Simulation summary

Within r2SCAN, Ag3Te2 (Ibam) is found to have a conventional cell volume of 481.8 Å³ and a number of formula units Z of 4.
InAs (P42/mnm) was studied in r2SCAN, where its conventional cell volume equals 240.4 Å³, its number of formula units Z equals 4 and its volume per atom equals 30.05 Å³.
Cd5HgS3Te3 (Cm) was studied in Stillinger-Weber (force field), where its conventional cell volume (24 atoms) equals 698.5 Å³.
Si2V (I4/mmm, tetragonal) was studied in r2SCAN, where its conventional cell volume equals 75.43 Å³ and its number of atoms in the cell equals 6.